Computed values

Ra₃MnNb₂O₉ [P3̄m1] by r²SCAN+U → magnitude of the Mn spin magnetic moment with spin-orbit coupling 4.28 μB
ScₓDy₁₋ₓAlO₃ (x = 0.75) [Pnma], chemically disordered alloy by HSE06 (remark: 4f levels left out) → theoretical energy band gap 6.6 eV
γ-yttrium disilicate [P2₁/c], Pr_{Y}, growth conditions most conducive to defect formation by r²SCAN with HSE06 band edges → defect formation energy of the 0 charge state for EF at the valence band edge 0.29 eV
Mg4RhCu3 [P4/mmm] by r²SCAN → K0 88 GPa
Dy₂Ti₃Si₄ [P4₁2₁2] by r²SCAN → optical reflectivity R at 450 nm 44 %, optical reflectivity R at 550 nm 47 %, optical reflectivity R at 633 nm 47 %, optical reflectivity R at 650 nm 47 %
TiNbB₂ [Amm2] by r²SCAN → ħω_p (intraband, unscreened) 4.75 eV, lowest principal unscreened plasma frequency 3.55 eV, lowest plasmon energy ħω_pl 21.51 eV, total solar absorptance of an opaque surface 47 %, VLT (10 nm film) 25 %, width of the photon-energy range with hyperbolic dispersion 0.00 eV
Nb₁₂WAl₃ [Pmmm] by r²SCAN → electronic density of states at the Fermi level N(EF) 0.95 per eV per atom
Sc₂TiInN [P4/mmm] by r²SCAN → resistivity × MFP, worst axis 26.4 ×10⁻¹⁶ Ω m²
Pr₆N₃S₄Br [Pnma], (103) face, terminated by Br (out of SBr) over PrS, PrBr, S, S (out of SBr) and S, from the bulk band edges by HSE06 (remark: 4f levels left out) → E_vac − E_CBM 3.4 eV
zinc hexafluorotitanate (ZnTiF₆) [R3̄], Nb_{Ti} by r²SCAN with HSE06 band edges (remark: further charges may be stable) → ε(0/+) − Ev 5.16 eV
Bi4Ge3O12 [I-43d], interstitial O, in the growth that favours it most by r²SCAN with HSE06 band edges (remark: further charges may be stable) → defect formation enthalpy with the Fermi energy at midgap 1.33 eV
CaBi₂F₈ [C2/m] by r²SCAN → avg. Bader charge (Ca) 1.75 e, avg. Bader charge (Bi) 2.28 e, avg. Bader charge (F) -0.79 e
monoclinic double perovskite Sr₂InNbO₆ by r²SCAN → 44 component of the elastic stiffness tensor in Voigt notation 86.5 GPa, 55 component of the elastic stiffness tensor in Voigt notation 80.7 GPa, 66 component of the elastic stiffness tensor in Voigt notation 77.5 GPa, 15 component of the elastic stiffness tensor in Voigt notation 0.8 GPa, 25 component of the elastic stiffness tensor in Voigt notation -3.1 GPa, 35 component of the elastic stiffness tensor in Voigt notation 3.8 GPa
BaCu2SnS4 [C2] by r²SCAN → frequency of the strongest IR mode 177 cm⁻¹, intensity of the strongest IR band 363 km/mol, total infrared absorption intensity 1628 km/mol, highest infrared-active longitudinal optical mode frequency 376 cm⁻¹
beta-lithium phosphate by r²SCAN → shear elastic modulus 46 GPa, E-modulus 115 GPa
C₆H₈NNaO₅ [Ima2] by r²SCAN+rVV10 → electron effective mass mn* (density of states) 3.0 m_0, 300 K effective density of conduction-band states NC 1.3e+20 per cm³, gap to the next-higher conduction band 0.20 eV, effective mass of holes 7.8 m_0, density-of-states mass md* for holes 9.2 m_0, effective density of states in the valence band at 300 K 7e+20 per cm³
Cd3Tl2Sb3 [C2/m], (100) surface, ending in TlSb over Tl, from the bulk band edges by r²SCAN+rVV10 → E_vac − E_VBM 4.1 eV
CaY₅ [Cm] by LDA → ρ 4.37 g/cm³, energy relative to competing phases 42 meV/atom, DOS at the Fermi level 1.87 per eV per atom
KNbTe₂ [P2₁/m], (101̄) face by r²SCAN+rVV10 → workfunction 3.3 eV
LaSnF7 [P21] by r²SCAN → main Raman peak position 619 cm⁻¹, area percentage of the strongest Raman peak 35, differential Raman cross section per unit volume of the strongest line 29 ×10⁻⁹ per cm per sr, Raman efficiency summed over all modes 82 ×10⁻⁹ per cm per sr, average electronic contribution to the dielectric constant 2.16
Sc₃RhAu₂ [P4/mmm] by r²SCAN → resistivity × MFP, worst axis 14.4 ×10⁻¹⁶ Ω m²
tetragonal InGaAs₂(100) [zincblende (110)]/tetragonal InGaP₂(100) [zincblende (110)] stack by HSE06 (remark: not checked against measurements) → ΔEv (InGaAs₂ relative to InGaP₂) 0.54 eV, ΔEc (InGaAs₂ relative to InGaP₂) -0.67 eV
Pb₂CdS₃ [I4/mmm] by rSCAN (remark: doubtful: it includes the strain energy of another functional's geometry) → ΔHf -0.7 eV atom⁻¹
Ga₃Al₄As₇ [R3m] by LDA → theoretical energy band gap 0.8 eV